At the DFT (PBEsol) level, TiSnTe4 (titanium tin telluride) (No. 74) shows a volume of the unit cell (Z = 4) of 706.0 Å³.
At the HSE06+D3 level, AuBr (gold bromide) (No. 138) shows a volume of the unit cell (8 atoms) of 215.0 Å³.
According to DFT (r2SCAN), In4P2AsSb (No. 111) has a volume of the unit cell of 229.1 Å³, a number of formula units Z of 1 and a volume per atom of 28.64 Å³.
According to DFT (r2SCAN), Ca2PtSe (P4/mmm) has a volume of the unit cell (Z = 1) of 102.0 Å³.
At the OFR2 level, B2 AuMg (No. 221) shows a volume of the unit cell of 34.23 Å³ and a number of atoms in the cell of 2.
At the r2SCAN+U level, TlNi15AlSi7O32 (No. 8) shows a volume of the unit cell of 1075 Å³ and a number of formula units Z of 2.
At the r2SCAN+U+rVV10 level, Ni4MnRe2As4TeO26 (P3) shows a volume of the unit cell of 419.1 Å³ and a number of atoms in the cell of 38.
According to r2SCAN+U, Ac2CoFeO6 (actinium cobalt iron oxide) (No. 123) has a volume of the unit cell of 120.9 Å³, a number of formula units Z of 1 and a volume per atom of 12.09 Å³.
According to revTPSS, MgHfNiZn intermetallic (No. 216) has a volume of the unit cell of 245.3 Å³ and a number of atoms in the cell of 16.
At the DFT (r2SCAN) level, Rh6PtGa (C2/m) shows a volume of the unit cell (16 atoms) of 222.9 Å³.
At the DFT (r2SCAN) level, Li13Ag3 intermetallic (No. 38) shows a volume of the unit cell (32 atoms) of 569.9 Å³ and a volume per atom of 17.81 Å³.
At the DFT (PBEsol) level, Mn2B2Ge (No. 65) shows a volume of the unit cell of 90.49 Å³ and a number of formula units Z of 2.
At the DFT-LDA level, high cristobalite (SiO2) shows a volume of the unit cell of 402.7 Å³ and a number of atoms in the cell of 24.
According to hybrid DFT (HSE06), La3YSc4O12 (Pm) has a volume of the unit cell (Z = 1) of 260.0 Å³.
At the PET-MAD-S 1.6+D3(BJ) (machine-learned potential) level, tetragonal SrSnO3 (No. 140) shows a volume of the unit cell of 262.7 Å³ and a number of atoms in the cell of 20.
At the PBE0 level, smithsonite (ZnCO3) (No. 167) shows a volume of the unit cell (hexagonal axes) of 283.5 Å³, a number of atoms in the cell of 30 and a volume per atom of 9.450 Å³.
According to DFT (r2SCAN), Pt3AuSn8 intermetallic (No. 148) has a volume of the unit cell (hexagonal axes) of 861.1 Å³ and a number of formula units Z of 3.
At the rev-vdW-DF2 level, SO2 (No. 225) shows a volume of the unit cell (12 atoms) of 117.7 Å³.
At the hybrid DFT (HSE06) level, AuCu2GaTe4 (gold copper gallium telluride) (No. 38) shows a volume of the unit cell of 439.2 Å³ and a number of atoms in the cell of 16.
According to DFT (r2SCAN), LaAu9Bi2 intermetallic (No. 166) has a volume of the unit cell (hexagonal axes, 36 atoms) of 767.5 Å³.
According to r2SCAN+rVV10, Mg2Ti2Se5 (magnesium titanium selenide) (No. 12) has a volume of the unit cell (Z = 2) of 377.5 Å³.
According to DFT (PBEsol), Si2CSn (No. 42) has a volume of the unit cell of 296.4 Å³, a number of formula units Z of 4 and a volume per atom of 18.52 Å³.
At the r2SCAN+rVV10 level, TiSeTe (No. 164) shows a volume of the unit cell of 147.0 Å³ and a number of atoms in the cell of 6.
At the DFT (r2SCAN) level, Ta6CrMn5 intermetallic (No. 65) shows a volume of the unit cell (24 atoms) of 340.6 Å³.